Computed values

crystal; symmetry; case; functional; result
Ta3Ti2W3; Immm; uniaxially strained by +1.6% along [001]; WC; DOS near EF (about ±0.2 eV) 1.065 states/eV per atom
SrNiSiN; P4/nmm; -; DFT-r2SCAN; DOS near EF (about ±0.2 eV) 0.360 states/eV per atom
Ta7W; C2/m; +6.75% shear deformation between [010] and [001]; DFT-r2SCAN; "DOS near EF (about ±0.2 eV) 1.090 states/eV per atom; strain-induced change in total energy 17.01 meV atom⁻¹; shear stress τ 4.525 GPa"
NbAg5; P4/mmm; -; PBEsol+SOC; DOS near EF (about ±0.2 eV) 0.538 states/eV per atom
TaPd2; Immm; uniaxially strained by -0.75% along [001]; DFT-HSE06; "DOS near EF (about ±0.2 eV) 0.454 states/eV per atom; average Fermi velocity 6.123 10⁵ m/s; strain-induced change in total energy 0.771 meV atom⁻¹; σ (uniaxial, tension positive) -1.954 GPa"
La2Al2Se; R-3m; -; rSCAN; DOS near EF (about ±0.2 eV) 0.413 states/eV per atom
BaCuAg2In; I4mm; uniaxially strained by +1.5% along [001]; BEEF-vdW; DOS near EF (about ±0.2 eV) 0.516 states/eV per atom
TiPd2Sb; P4/mmm; -; BLYP; "DOS near EF (about ±0.2 eV) 0.774 states/eV per atom; average Fermi velocity 2.770 10⁵ m/s"
Sc3Zn4Si2; P-62m; -; SOGGA; DOS near EF (about ±0.2 eV) 0.365 states/eV per atom
MgMnRh2; Fm-3m; in the MgTaRh2 lattice; LDA (VWN); "DOS near EF (about ±0.2 eV) 1.122 states/eV per atom; average Fermi velocity 2.399 10⁵ m/s; near-EF spin polarization 57.35 %; largest local magnetic moment (spin contribution) 3.484 μ_B"
LaAuO3; Pm-3m; -; WC; DOS near EF (about ±0.2 eV) 0.156 states/eV per atom
ZrPd2Ga; P63/mmc; -; mBEEF; DOS near EF (about ±0.2 eV) 0.570 states/eV per atom
TaWMo(100) surface; I4mm; slab thickness = 12.7 Å; DFT-HSE06; DOS near EF (about ±0.2 eV) 0.616 states/eV per atom
FePSe; Immm; -; MS0; "DOS near EF (about ±0.2 eV) 0.539 states/eV per atom; near-EF spin polarization -20.56 %; largest local magnetic moment (spin contribution) 1.437 μ_B"
MnPt2Sb; I4/mmm; in the MnRh2Sb lattice; OFR2; "DOS near EF (about ±0.2 eV) 0.569 states/eV per atom; average Fermi velocity 4.028 10⁵ m/s; near-EF spin polarization 12.73 %; largest local magnetic moment (spin contribution) 3.776 μ_B"
Y3CBi; P63/mmc; -; DFT (LDA); DOS near EF (about ±0.2 eV) 1.091 states/eV per atom